DFT results

Compound	Symmetry	Theory	Result
Sc2InN3	P-3m1	PET-MAD-S 1.6 (machine-learned potential)	unit cell volume 70.17 Å³; number of formula units Z 1; volume per atom 11.70 Å³
monoclinic CoCO<sub>3</sub>F	P2/m, No. 10	r2SCAN+U+rVV10	volume of the unit cell 160.0 Å³; number of atoms in the cell 12; volume per atom 13.33 Å³
cubic YNiSb	F-43m, No. 216	PBE	conventional cell volume 257.8 Å³; number of formula units Z 4
vacancy-ordered double perovskite Cs2PdBr6	Fm-3m	WC	unit-cell volume (36 atoms) 1192 Å³
Mg4OSe3	R3m	PBE	cell volume (hexagonal axes) 551.6 Å³; number of atoms in the cell 24
rhombohedral RbNbN<sub>2</sub>	R-3m, No. 166	r2SCAN	volume of the unit cell (hexagonal axes) 175.4 Å³; number of formula units Z 3; volume per atom 14.62 Å³
orthorhombic CaZn	Pnma, No. 62	LDA	volume of the unit cell 193.1 Å³; number of formula units Z 4
hexagonal La<sub>2</sub>PtGe<sub>3</sub>	P6/mmm, No. 191	r2SCAN	volume of the conventional unit cell (12 atoms) 278.2 Å³
Co6Ni2SiGe3	Pm	MACE-MPA-0 (machine-learned potential)	unit cell volume (12 atoms) 136.8 Å³; volume per atom 11.40 Å³
tetragonal Gd<sub>2</sub>RuOsP<sub>2</sub>O<sub>2</sub>	P-4m2, No. 115	r2SCAN	cell volume V (8 atoms) 127.9 Å³
monoclinic Fe<sub>3</sub>Sb<sub>2</sub>	C2/m, No. 12	r2SCAN+rVV10	unit cell volume 173.6 Å³; number of atoms in the cell 10
Fe2Co5Pd5	C2/m	PBEsol	unit-cell volume (24 atoms) 300.4 Å³